Calculations on Ba2Mg3In4Ga (space group No. 115) with DFT (r2SCAN) yield an interband ε2 (3 eV) of 12 and an interband ε2 (5 eV) of 3.6.

With DFT (r2SCAN), we obtain for Rh5CuZn2B2 (space group P4/mbm) an interband ε2 (0.5 eV) of 60, an interband ε2 (0.75 eV) of 47, an interband ε2 (1 eV) of 33, an interband ε2 (1.25 eV) of 27, an interband ε2 (1.5 eV) of 22 and an interband ε2 (2 eV) of 17.

With DFT (r2SCAN), we obtain for Ce3Ni2B2N3 (space group I4/mmm) an interband ε2 (0.5 eV) of 43, an interband ε2 (0.75 eV) of 31, an interband ε2 (1 eV) of 24, an interband ε2 (1.25 eV) of 18, an interband ε2 (1.5 eV) of 13 and an interband ε2 (2 eV) of 11.

With DFT (r2SCAN), we obtain for MgPt2Al5 (space group Immm) an interband ε2 (0.5 eV) of 44, an interband ε2 (0.75 eV) of 35, an interband ε2 (1 eV) of 35, an interband ε2 (1.25 eV) of 36, an interband ε2 (1.5 eV) of 29 and an interband ε2 (2 eV) of 20.

Calculations on In5Bi (space group No. 155) with DFT (r2SCAN) yield an interband ε2 (0.5 eV) of 136, an interband ε2 (0.75 eV) of 97, an interband ε2 (1 eV) of 92, an interband ε2 (1.25 eV) of 72, an interband ε2 (1.5 eV) of 48 and an interband ε2 (2 eV) of 21.

Calculations on MgHfPd6 (space group No. 123) with DFT (r2SCAN) yield an interband ε2 (3 eV) of 13 and an interband ε2 (5 eV) of 7.7.

Calculations on LaPd2P2 (space group No. 129) with DFT (r2SCAN) yield an interband ε2 (3 eV) of 12 and an interband ε2 (5 eV) of 6.9.

Calculations on VCo3In2 (space group No. 123) with DFT (r2SCAN) yield an interband ε2 (3 eV) of 17 and an interband ε2 (5 eV) of 12.

With DFT (r2SCAN), we obtain for In2Ga4Sn3 (space group No. 12) an interband ε2 (3 eV) of 7.1 and an interband ε2 (5 eV) of 2.1.

Calculations on fcc Pa with DFT (r2SCAN) yield an interband ε2 (3 eV) of 20 and an interband ε2 (5 eV) of 9.2.

Calculations on Er2Ru3Si5 (space group Ibam) with DFT (r2SCAN) yield an interband ε2 (0.5 eV) of 32, an interband ε2 (0.75 eV) of 28, an interband ε2 (1 eV) of 26, an interband ε2 (1.25 eV) of 19, an interband ε2 (1.5 eV) of 16 and an interband ε2 (2 eV) of 15.

Calculations on VGe (space group No. 198) with DFT (r2SCAN) yield an interband ε2 (0.5 eV) of 50, an interband ε2 (0.75 eV) of 36, an interband ε2 (1 eV) of 32, an interband ε2 (1.25 eV) of 28, an interband ε2 (1.5 eV) of 26 and an interband ε2 (2 eV) of 18.